Crystal; Symmetry; Case; Functional; Result
Ba3Sb4O; P21/c; -; r2SCAN+rVV10 shifted to the HSE06 gap; "refractive index for 589 nm light polarised parallel to the b-axis 3.38; refractive index n at 589 nm for polarisation normal to (100) 3.80; refractive index along the c axis at 589 nm 3.76"
B3Al2As4Sb; R3m; -; PET-OMat-S (machine-learned potential); volume 19 A^3/atom
Sn5Na2Br12; C2/m; -; r2SCAN+rVV10; "Sn–Br nearest-neighbor distance 2.74 Å; Na–Br nearest-neighbor distance 2.84 Å"
Y6CoTe5; C2/m; -; r2SCAN+rVV10; "4d-projected local density of states at the Fermi level per eV per yttrium atom 0.30; 3d-projected local density of states at the Fermi level per eV per cobalt atom 0.19; 5s-projected local density of states at the Fermi level per eV per tellurium atom 0.002; 5p-projected local density of states at the Fermi level per eV per tellurium atom 0.033"
Co3Pt6NiPd2; P-1; -; PBEsol; magnetization M 0.7 μB/atom
Al3AuCu2Zr3; P-62m; -; r²SCAN; "real dielectric function ε_1(633 nm) 3.1; imaginary dielectric function ε_2(633 nm) 24"
face-centered cubic Th (111)/cubic ZrRu (111) interface; -; -; r2SCAN+rVV10; "W_sep 3.93 J/m^2; shortest interatomic distance across the interface 2.60 Å; Φ(Th) − Φ(ZrRu) -0.52 eV"
HgCd4S3Te2(010) surface; Cm; slab thickness = 4.3 Å; SCAN+rVV10; E_vac − E_VBM 5.8 eV
SrWN3; P1; -; r²SCAN; κ_L along the highest-κ direction at 300 K (r2SCAN, BTE) 9.72 W/mK
Sc5Ge3; P63/mcm; (0001) in-plane biaxial strain of -1.5%; PET-OMAD-S (machine-learned potential); volume 19 A^3/atom
GaNb; Cmcm; -; r²SCAN; "4d-projected local density of states at the Fermi level per eV per niobium atom 0.43; 4s-projected local density of states at the Fermi level per eV per gallium atom 0.003; 4p-projected local density of states at the Fermi level per eV per gallium atom 0.034"
Sr2Ir3Ge; R-3m; -; r²SCAN; "spectral width of the indefinite-permittivity range 0.00 eV; interband ε_2 averaged over 800–2500 nm 51"